Computed values

## AuZrGe (space group P$\bar{6}$m2)
PET-OMAD-S (machine-learned potential) results
volume of the conventional unit cell: 107.9 Å³
number of formula units Z: 2

## InCl$_2$Br (space group C2/m)
PET-OMat-S+D3(BJ) (machine-learned potential) results
unit cell volume (16 atoms): 453.8 Å³

## NiTiGe$_2$ (space group Pmn2$_1$)
PBE results
unit cell volume: 121.5 Å³
number of atoms in the cell: 8
volume per atom: 15.18 Å³

## InCd$_2$Ca$_3$ (space group Cmmm)
r2SCAN results
volume of the conventional unit cell (12 atoms): 335.4 Å³
volume per atom: 27.95 Å³

## PbSi$_2$O$_6$ (space group P$\bar{3}$1m)
HSEsol results
volume of the unit cell: 84.69 Å³
number of formula units Z: 1

## Pd$_4$Se (space group P$\bar{4}$2$_1$c)
r2SCAN results
unit-cell volume: 158.3 Å³
number of atoms in the cell: 10
volume per atom: 15.83 Å³

## beta-TaNO
PBE results
unit cell volume: 130.7 Å³
number of atoms in the cell: 12

## Sn$_4$AgMgBa$_4$ (space group Cm)
PBEsol results
unit cell volume: 662.9 Å³
number of atoms in the cell: 20
volume per atom: 33.15 Å³

## Rb4ZnO3 (space group P63/mmc)
r2SCAN results
cell volume V (Z = 2): 433.9 Å³

## AlNiPtHf (space group F$\bar{4}$3m)
MS-PBEl results
cell volume V: 242.4 Å³
number of formula units Z: 4

## W
PBEsol results
cell volume: 31.35 Å³
number of atoms in the cell: 2

## Cr$_3$N$_2$ (space group R$\bar{3}$c)
r2SCAN results
volume of the unit cell (hexagonal axes, 30 atoms): 268.5 Å³